First-principles data

At the DFT-PBEsol level, Ti3Al (trititanium aluminide) (Pmmn) shows a unit cell volume of 129.7 Å³, a number of atoms in the cell of 8 and a volume per atom of 16.22 Å³.
According to DFT-r2SCAN, Pt5ScSi (P4/mmm) has a volume of the unit cell (7 atoms) of 109.5 Å³.
According to r2SCAN+rVV10, C12H8Br2N2O2Os (Pc) has a unit-cell volume of 688.5 Å³, a number of atoms in the cell of 54 and a volume per atom of 12.75 Å³.
At the CHGNet 0.3.0+D3(BJ) (machine-learned potential) level, 1T-SnSe2 (P-3m1) (remark: doubtful: it relaxed to a cell whose proportions differ from the given one's by over 8%) shows a unit-cell volume (3 atoms) of 73.71 Å³.
According to DFT-PBE, PbAgLa (F-43m) has a unit cell volume of 357.1 Å³ and a number of formula units Z of 4.
According to DFT-r2SCAN, NaAuIn2 (Cmcm) has a volume of the unit cell (16 atoms) of 369.9 Å³.
According to DFT-r2SCAN, NbNi2Li5O8 (Pc) has a volume of the conventional unit cell (32 atoms) of 280.3 Å³.
At the DFT-r2SCAN level, ScLa2N3 (P6_3/mmc) shows a cell volume V of 229.9 Å³ and a number of formula units Z of 2.
At the DFT-PBEsol level, L10 PdPt shows a cell volume of 29.52 Å³ and a number of formula units Z of 1.
At the PW91 level, B2 TiCo (Pm-3m) shows a cell volume V of 26.41 Å³, a number of atoms in the cell of 2 and a volume per atom of 13.21 Å³.
At the DFT-PBE level, CdZnMgO3 (Cm) shows a cell volume of 334.2 Å³ and a number of atoms in the cell of 24.
According to PET-OMat-S (machine-learned potential), MoFe5Ge2 (P-4m2) has a unit cell volume (8 atoms) of 101.1 Å³.
At the DFT-r2SCAN level, RuAg2O4 (Pnma) shows a conventional cell volume (28 atoms) of 362.9 Å³ and a volume per atom of 12.96 Å³.
According to DFT-r2SCAN, GaHoO3 (Cmcm) has a cell volume (20 atoms) of 213.8 Å³.
According to DFT-r2SCAN, La2GeMoO8 (I-4) has a unit-cell volume of 327.6 Å³ and a number of atoms in the cell of 24.
At the DFT (LDA) level, HgZnSn2Sb4 (I-4) shows a conventional cell volume of 506.1 Å³ and a number of formula units Z of 2.
According to r2SCAN+SOC, AlVB (Cmcm) has a cell volume V (12 atoms) of 129.8 Å³ and a volume per atom of 10.82 Å³.
According to DFT-r2SCAN, KBa2SiO4F (I4/mcm) has a volume of the unit cell (Z = 4) of 598.7 Å³ and a volume per atom of 16.63 Å³.
According to DFT-PBEsol, FeRbCl3 (P6_3/mmc) has a unit-cell volume of 241.9 Å³ and a number of formula units Z of 2.
According to DFT-PBEsol, Sn3MoO8 (Immm) has a unit-cell volume (24 atoms) of 290.0 Å³.
At the DFT-PBEsol level, Mg2SrF6 (P-31m) shows a volume of the unit cell of 122.4 Å³, a number of atoms in the cell of 9 and a volume per atom of 13.60 Å³.
According to DFT-PBE, MgZnO2 (Pm) has a unit cell volume of 205.2 Å³, a number of formula units Z of 4 and a volume per atom of 12.83 Å³.
According to DFT-PBEsol, Li3AgC2O6 (P1) has a cell volume of 128.9 Å³, a number of atoms in the cell of 12 and a volume per atom of 10.74 Å³.
At the DFT-r2SCAN level, Zn2HfMg (P3) shows a unit cell volume (76 atoms) of 1330 Å³ and a volume per atom of 17.50 Å³.